Calculated properties

| Compound | Symmetry | Case | Theory | Remark | Result |
|---|---|---|---|---|---|
| Pb2Cd2SnSe5 | P-1 | at 3 GPa | r2SCAN | - | hole mass (harmonic mean over directions) 0.335 m_e |
| F2NNaO4S2 | No. 14 | - | r2SCAN | - | energy above hull 109 meV/atom; cohesive energy 3.94 eV/atom; density 2.34 g/cm³ |
| spinel CdCr2O4 | Fd-3m | - | r2SCAN | - | spin moment of Cr 2.45 μB |
| a-B40N29H31 (at.%, 2.009 g/cc) | - | - | r²SCAN+rVV10 | a learned potential made the glass; this method failed its lab check; its conductivities tend to be low | Allen-Feldman thermal conductivity (600 K) 1.67 W/(m K) |